Q: What does SevenNet-0 (machine-learned potential) give for LaNiHgSi [Cmmm]?
A: The unit cell volume (Z = 4) is 335.2 Å³ and the volume per atom is 20.95 Å³.